First-principles data

r²SCAN predicts that SrBi₃Ru₄O₁₄ (C2, No. 5) has a conventional cell volume (Z = 2) of 556.6 Å³. r2SCAN+rVV10 gives CuAlSn₂O₆ (C2/m, No. 12) a conventional cell volume of 1813 Å³, a number of formula units Z of 16 and a volume per atom of 11.33 Å³. PET-OMAD-S (machine-learned potential) predicts that Ag₃Pd (Pm3̄m, No. 221) has a conventional cell volume (Z = 1) of 64.12 Å³. r²SCAN predicts that BaCoO₂ (P3₁21, No. 152) has a conventional cell volume (Z = 3) of 198.6 Å³. r²SCAN gives GdCuSn (P63mc) a conventional cell volume (Z = 2) of 131.7 Å³ and a volume per atom of 21.95 Å³. r²SCAN gives ErNiSb₂ (P4/nmm, No. 129) a conventional cell volume (Z = 2) of 173.8 Å³. GGA-PBE predicts that TiNiGe₃ (Cmmm, No. 65) has a conventional cell volume of 330.0 Å³ and a number of atoms in the cell of 20. r²SCAN gives rock-salt TiC (Fm-3m) a conventional cell volume (Z = 4) of 81.04 Å³. r²SCAN predicts that Ra₃Au (R3̄c, No. 167) has a conventional cell volume (hexagonal axes, Z = 6) of 1413 Å³. r²SCAN predicts that Ni5CuSb2 (R-3m) has a conventional cell volume (hexagonal axes) of 307.1 Å³, a number of atoms in the cell of 24 and a volume per atom of 12.80 Å³. rigid-ion Morse (force field) predicts that orthorhombic GdScO₃ has a conventional cell volume of 254.0 Å³ and a number of formula units Z of 4. r²SCAN gives MgZnO2 (Fd-3m) a conventional cell volume of 608.6 Å³, a number of atoms in the cell of 64 and a volume per atom of 9.510 Å³. GGA-PBEsol predicts that Hf₃Ir₂Cu (P2/m, No. 10) (remark: doubtful: it relaxed to a cell whose proportions differ from the given one's by over 8%) has a conventional cell volume (6 atoms) of 101.3 Å³. r2SCANh predicts that Sr16Bi8Sc7RhO48 (P-1) has a conventional cell volume of 1090 Å³, a number of formula units Z of 1 and a volume per atom of 13.62 Å³. LAK gives LiTiRhPb (F4̄3m, No. 216) a conventional cell volume (Z = 4) of 267.4 Å³. GGA-PBEsol predicts that CaYRh2 (P4/mmm) has a conventional cell volume of 77.09 Å³, a number of atoms in the cell of 4 and a volume per atom of 19.27 Å³. LDA predicts that Y3Ga (Pm-3m) has a conventional cell volume of 97.24 Å³ and a number of atoms in the cell of 4. r²SCAN gives KRhP (P4/nmm, No. 129) a conventional cell volume (Z = 2) of 163.2 Å³. HISS gives Mo₃Ge (P4/mmm, No. 123) a conventional cell volume of 59.63 Å³ and a number of formula units Z of 1. r2SCAN+D4 predicts that Ge₂TeSe (Pmc2₁, No. 26) has a conventional cell volume of 211.3 Å³ and a number of formula units Z of 2. r²SCAN gives CoCuAl₂ (Pmc2₁, No. 26) a conventional cell volume (Z = 2) of 98.58 Å³ and a volume per atom of 12.32 Å³. PBE+U predicts that Eu₂NiGa₁₂ (P4/nbm, No. 125) has a conventional cell volume of 592.5 Å³ and a number of formula units Z of 2. HSE06+D3 gives Cs₂AgBiBr₆ double perovskite a conventional cell volume (Z = 4) of 1404 Å³ and a volume per atom of 35.09 Å³. HSE06 gives RuMoSi₄C₆ (P3m1, No. 156) a conventional cell volume of 131.3 Å³ and a number of atoms in the cell of 12. r2SCAN+rVV10 gives K₂CdBr₃Cl (Immm, No. 71) a conventional cell volume of 456.7 Å³, a number of atoms in the cell of 14 and a volume per atom of 32.62 Å³. GGA-PBEsol predicts that Cs₂Cd₂F₄BrCl (I4mm, No. 107) has a conventional cell volume (Z = 2) of 506.8 Å³ and a volume per atom of 25.34 Å³. HSE06 gives TlCoBiCl₆ (P312, No. 149) a conventional cell volume (9 atoms) of 284.3 Å³. r²SCAN gives VWRhAu (Pmmm, No. 47) a conventional cell volume (4 atoms) of 58.92 Å³. r²SCAN gives Ga₂Al₃P₂As₃ (R3m, No. 160) a conventional cell volume (hexagonal axes) of 654.8 Å³ and a number of atoms in the cell of 30. r2SCAN+D4 gives Au₂Sb₃ (P6₃/mmc, No. 194) a conventional cell volume (Z = 2) of 240.2 Å³ and a volume per atom of 24.02 Å³. r²SCAN predicts that La₃BeCrS₇ (P6₃, No. 173) has a conventional cell volume (24 atoms) of 536.9 Å³ and a volume per atom of 22.37 Å³. GGA-PBEsol predicts that La₂SrIn (P4/mmm, No. 123) has a conventional cell volume (4 atoms) of 139.1 Å³ and a volume per atom of 34.78 Å³.